Formula, Symmetry, Case, Method, Remark, Result
4H-SiC, P63mc, (P_{C} + Be_{Si}) complex, r2SCAN, -, binding energy (positive if they attract) (Be_Si(0) + P_C(+1) → Be_Si–P_C(+1)) 1.19 eV; binding energy (positive if they attract) (Be_Si(-1) + P_C(+1) → Be_Si–P_C(0)) 1.40 eV; binding energy (positive if they attract) (Be_Si(-2) + P_C(+1) → Be_Si–P_C(-1)) 1.78 eV
trigonal CS2, P-3m1, -, PET-OMAD-S (machine-learned potential), doubtful: it includes the strain energy of another functional's geometry, energy relative to the Cmce structure 886.3 meV/atom
triclinic C9H12Cu2N8O3, P-1, -, HSE06, -, theoretical least direct gap 3.98 eV
trigonal AcLi2CsSb2, P-3m1, -, r²SCAN+rVV10, -, quadrupole coupling size (Li) 0.259 MHz; highest NQR line (Li) 0.129 MHz; field gradient Vzz (Ac) 0.97 ×10²¹ V/m²; field gradient's asymmetry (Ac) 0.00; field gradient Vzz (Sb) 1.94 ×10²¹ V/m²; field gradient's asymmetry (Sb) 0.00